Task: estimate the r²SCAN result for NiFeP (space group P4/nmm, No. 129).
Answer: hull distance 101 meV atom⁻¹, cohesive energy E$_c$ 4.57 eV atom⁻¹, D(E$_F$) 0.40 per eV per atom, Sommerfeld constant without mass enhancement 2.82 mJ/(mol K²) and density ρ 7.09 g/cm^3

Task: estimate the r²SCAN result for Rh$_5$YSi$_2$ (space group Immm, No. 71).
Answer: hull distance 63 meV atom⁻¹, cohesive energy E$_c$ 5.91 eV atom⁻¹, D(E$_F$) 0.56 per eV per atom, Sommerfeld constant without mass enhancement 10.64 mJ/(mol K²) and density ρ 8.82 g/cm^3

Task: estimate the r²SCAN result for Ga$_4$Pd$_4$Y$_3$ (space group Immm, No. 71).
Answer: hull distance 27 meV atom⁻¹, cohesive energy E$_c$ 4.52 eV atom⁻¹, D(E$_F$) 0.58 per eV per atom, Sommerfeld constant without mass enhancement 15.2 mJ/(mol K²) and density ρ 7.75 g/cm^3

Q: What does r²SCAN give for ScMgAu2 (space group P4/mmm)?
A: The hull distance is 30 meV atom⁻¹, the cohesive energy E$_c$ is 3.90 eV atom⁻¹, the D(E$_F$) is 0.45 per eV per atom, the Sommerfeld constant without mass enhancement is 4.24 mJ/(mol K²), the density ρ is 10.37 g/cm^3 and the formation enthalpy with spin-orbit coupling is -0.772 eV atom⁻¹.